Calculated properties

According to r²SCAN+rVV10, URbSeS (R3m) has a colour CIELAB (L*) of 41, a colour CIELAB (a*) of 1, a colour CIELAB (b*) of -10 and a colour CIELAB (C*) of 10.
At the r²SCAN + spin-orbit coupling level, GaMnRbF₆ (P312) shows a spin magnetisation of 0.38 T.
According to r²SCAN+rVV10 with HSE06 band edges, aluminum on the silicon site in HgCu₂SiTe₃S (Cm) (growth conditions most conducive to defect formation) has a formation energy with Fermi level at valence band top (charge 0) of 0.90 eV and a formation energy with Fermi level at valence band top (charge -1) of 0.92 eV.
At the r²SCAN+rVV10 level, Ir2PtCu (P4/mmm) shows a formation energy of 0.17 eV per atom.